DFT results

| formula | space group | system | method | remark | result | experiment |
|---|---|---|---|---|---|---|
| KZn(CO3)F | P-6c2 | - | DFT (r2SCAN) | - | vibrational entropy (50 K) 13.3 J/(mol K); vibrational entropy (100 K) 46.9 J/(mol K); vibrational entropy (200 K) 109.2 J/(mol K); vibrational entropy (298 K) 155.4 J/(mol K); vibrational entropy (600 K) 252.7 J/(mol K); vibrational entropy (1000 K) 333.9 J/(mol K) | - |
| ZrTaNb2N4 | Pmm2 | - | PBEsol+DMFT | - | electronic heat capacity coefficient γ 6.808 mJ/(mol K²) | - |
| Hf4InGeN2 | P-6m2 | - | DFT (r2SCAN) | - | energy above hull 90 meV/atom; cohesive energy 6.32 eV/atom; states at Fermi level 0.36 per eV per atom; unenhanced Sommerfeld coefficient 6.80 mJ/(mol K²); density 12.09 g/cm³; formation energy with spin-orbit coupling -1.160 eV/atom | - |
| Ti4V3Cr5 | Amm2 | - | DFT (r2SCAN) | - | energy above hull 87 meV/atom; cohesive energy 4.10 eV/atom; states at Fermi level 1.00 per eV per atom; unenhanced Sommerfeld coefficient 28.3 mJ/(mol K²); density 6.04 g/cm³ | - |
| sodium metaphosphate (NaPO3) | P-1 | - | DFT (r2SCAN) | - | isochoric heat capacity (50 K) 14.5 J/(mol K); isochoric heat capacity (100 K) 38.0 J/(mol K); isochoric heat capacity (200 K) 67.0 J/(mol K); isochoric heat capacity (298 K) 83.5 J/(mol K); isochoric heat capacity (600 K) 108.0 J/(mol K); isochoric heat capacity (1000 K) 117.5 J/(mol K) | NaPO3 (phase not stated): heat capacity = 22.1 cal/(mol K) (290 to 319 K, mean over range) |
| ScCo8 | I4/mmm | - | DFT (r2SCAN) | - | energy above hull 86 meV/atom; cohesive energy 4.65 eV/atom; states at Fermi level 0.50 per eV per atom; unenhanced Sommerfeld coefficient 10.53 mJ/(mol K²); density 8.11 g/cm³ | - |
| Ba2CuGaS4 | P2_1/m | - | DFT (r2SCAN) | - | vibrational entropy (50 K) 41.6 J/(mol K); vibrational entropy (100 K) 112.0 J/(mol K); vibrational entropy (200 K) 218.4 J/(mol K); vibrational entropy (298 K) 291.2 J/(mol K); vibrational entropy (600 K) 425.6 J/(mol K); vibrational entropy (1000 K) 526.4 J/(mol K) | - |
| Ag3S2Br2 | C2/m | - | DFT (r2SCAN) | - | energy above hull 1 meV/atom; cohesive energy 2.75 eV/atom; states at Fermi level 0.31 per eV per atom; unenhanced Sommerfeld coefficient 5.18 mJ/(mol K²); density 5.69 g/cm³ | - |
| Ag3TaTe4 | P-43m | - | r²SCAN+rVV10 | - | isochoric heat capacity (50 K) 96.8 J/(mol K); isochoric heat capacity (100 K) 156.8 J/(mol K); isochoric heat capacity (200 K) 186.4 J/(mol K); isochoric heat capacity (298 K) 193.6 J/(mol K); isochoric heat capacity (600 K) 198.4 J/(mol K); isochoric heat capacity (1000 K) 199.2 J/(mol K) | - |
| NbCoPt2 | Pmmn | - | DFT (r2SCAN) | - | energy above hull 0.0 meV/atom; cohesive energy 6.23 eV/atom; states at Fermi level 0.44 per eV per atom; unenhanced Sommerfeld coefficient 4.12 mJ/(mol K²); density 15.29 g/cm³; formation energy with spin-orbit coupling -0.588 eV/atom | - |
| bismuth nickelate (BiNiO3) | R3c | uniaxial ε_[0001] = +2%, ε⊥ = 0 | PBEsol+DMFT | - | electronic heat capacity coefficient γ 11.705 mJ/(mol K²) | - |
| Cu3AgAu4 | Pmma | - | DFT (r2SCAN) | - | energy above hull 39 meV/atom; cohesive energy 3.55 eV/atom; states at Fermi level 0.26 per eV per atom; unenhanced Sommerfeld coefficient 4.96 mJ/(mol K²); density 14.72 g/cm³; formation energy with spin-orbit coupling -0.033 eV/atom | - |
| Y6CuAl5 | Cmmm | - | DFT (r2SCAN) | - | energy above hull 48 meV/atom; cohesive energy 4.28 eV/atom; states at Fermi level 0.45 per eV per atom; unenhanced Sommerfeld coefficient 12.7 mJ/(mol K²); density 4.38 g/cm³ | - |
| Nb9WO25 | C2 | - | r²SCAN+U | - | energy above hull 0.0 meV/atom; states at Fermi level 0.14 per eV per atom; unenhanced Sommerfeld coefficient 11.9 mJ/(mol K²); density 4.88 g/cm³; states at Fermi level with spin-orbit coupling 0.15 per eV per atom | - |
| Y6PtSe2S3 | C2/m | - | DFT (r2SCAN) | - | energy above hull 21 meV/atom; cohesive energy 5.72 eV/atom; states at Fermi level 0.46 per eV per atom; unenhanced Sommerfeld coefficient 12.8 mJ/(mol K²); density 5.97 g/cm³; formation energy with spin-orbit coupling -2.026 eV/atom | - |
| Pt3Ge4 | R-3m | - | DFT (r2SCAN) | - | energy above hull 54 meV/atom; cohesive energy 5.02 eV/atom; states at Fermi level 0.29 per eV per atom; unenhanced Sommerfeld coefficient 4.76 mJ/(mol K²); density 11.77 g/cm³; formation energy with spin-orbit coupling -0.352 eV/atom | - |
| NbCrN (1 1 0) | P4/nmm | 6.4 Å thick | PBEsol+DMFT | - | electronic heat capacity coefficient γ 6.417 mJ/(mol K²) | - |
| TlBa5I5 | C2/m | - | r²SCAN+rVV10 | - | energy above hull 23 meV/atom; cohesive energy 3.43 eV/atom; states at Fermi level 0.21 per eV per atom; unenhanced Sommerfeld coefficient 5.4 mJ/(mol K²); density 4.83 g/cm³; formation energy with spin-orbit coupling -1.549 eV/atom | - |
| La4YMg5 | P4/mmm | - | DFT (r2SCAN) | - | energy above hull 4 meV/atom; cohesive energy 2.96 eV/atom; states at Fermi level 1.00 per eV per atom; unenhanced Sommerfeld coefficient 23.7 mJ/(mol K²); density 4.14 g/cm³ | - |
| beta-lithium phosphate (Li3PO4) | - | - | DFT (r2SCAN) | - | isochoric heat capacity (50 K) 8.8 J/(mol K); isochoric heat capacity (100 K) 35.2 J/(mol K); isochoric heat capacity (200 K) 92.0 J/(mol K); isochoric heat capacity (298 K) 128.0 J/(mol K); isochoric heat capacity (600 K) 173.6 J/(mol K); isochoric heat capacity (1000 K) 188.8 J/(mol K) | - |
| TiGaGe | Cmcm | - | PBEsol+DMFT at 600 K with a fixed double counting | - | magnetic ions' share of the states at the poorer edge of the gap by DMFT, taken as 0 if there is no gap or a wide band sets it 0.00 %; electronic heat capacity coefficient by DMFT 4.41 mJ/(mol K²) | - |
| cotunnite-type stannous chloride (SnCl2) | Pnma | - | r²SCAN+rVV10 | - | isochoric heat capacity (50 K) 34.2 J/(mol K); isochoric heat capacity (100 K) 57.0 J/(mol K); isochoric heat capacity (200 K) 69.3 J/(mol K); isochoric heat capacity (298 K) 72.3 J/(mol K); isochoric heat capacity (600 K) 74.1 J/(mol K); isochoric heat capacity (1000 K) 74.7 J/(mol K) | heat capacity = 79 J/(mol K) (298 K) |
| ordered MnSe1.5S0.5 | P-3m1 | - | r²SCAN+rVV10 | - | energy above hull 5 meV/atom; cohesive energy 3.73 eV/atom; states at Fermi level 0.24 per eV per atom; unenhanced Sommerfeld coefficient 1.71 mJ/(mol K²); density 5.18 g/cm³ | - |
| Sc2NiAgC | P4/mmm | - | DFT (r2SCAN) | - | energy above hull 62 meV/atom; cohesive energy 5.05 eV/atom; states at Fermi level 0.54 per eV per atom; unenhanced Sommerfeld coefficient 6.35 mJ/(mol K²); density 5.77 g/cm³ | - |
| ThCr2Si2-type NdCo2P2 (1 0 0) | - | 7.6 Å thick | PBEsol+DMFT | - | electronic heat capacity coefficient γ 9.090 mJ/(mol K²) | - |
| amorphous Bi-doped GeO2 (21 cation % Bi) | - | - | r²SCAN+rVV10 | a learned potential made the glass | vibrational entropy at 300 K 2.56 k_B per atom; zero-point energy 73.5 meV/atom | - |
| HfPtCuIn | F-43m | - | DFT (r2SCAN) | - | energy above hull 38 meV/atom; cohesive energy 5.21 eV/atom; states at Fermi level 0.34 per eV per atom; unenhanced Sommerfeld coefficient 3.20 mJ/(mol K²); density 13.51 g/cm³; formation energy with spin-orbit coupling -0.617 eV/atom | - |
| Ca3Cu4Si2 | C2/m | - | DFT (r2SCAN) | - | energy above hull 50 meV/atom; cohesive energy 3.76 eV/atom; states at Fermi level 0.34 per eV per atom; unenhanced Sommerfeld coefficient 7.20 mJ/(mol K²); density 4.08 g/cm³ | - |
| Mg3AuSn | Pmma | - | DFT (r2SCAN) | - | energy above hull 109 meV/atom; cohesive energy 2.66 eV/atom; states at Fermi level 0.32 per eV per atom; unenhanced Sommerfeld coefficient 3.75 mJ/(mol K²); density 5.97 g/cm³; formation energy with spin-orbit coupling -0.305 eV/atom | - |
| TiCu3 | Pmmn | - | DFT (r2SCAN) | - | isochoric heat capacity (50 K) 21.6 J/(mol K); isochoric heat capacity (100 K) 59.2 J/(mol K); isochoric heat capacity (200 K) 86.4 J/(mol K); isochoric heat capacity (298 K) 93.2 J/(mol K); isochoric heat capacity (600 K) 98.0 J/(mol K); isochoric heat capacity (1000 K) 99.2 J/(mol K) | - |
| B2 LuMg | Pm-3m | - | DFT (r2SCAN) | - | energy above hull 0.0 meV/atom; cohesive energy 3.07 eV/atom; states at Fermi level 1.00 per eV per atom; unenhanced Sommerfeld coefficient 4.74 mJ/(mol K²); density 6.44 g/cm³ | - |
| Ag2MgSnS4 | I-4 | - | DFT (r2SCAN) | - | isochoric heat capacity (50 K) 68.0 J/(mol K); isochoric heat capacity (100 K) 116.0 J/(mol K); isochoric heat capacity (200 K) 165.6 J/(mol K); isochoric heat capacity (298 K) 182.4 J/(mol K); isochoric heat capacity (600 K) 195.2 J/(mol K); isochoric heat capacity (1000 K) 197.6 J/(mol K) | - |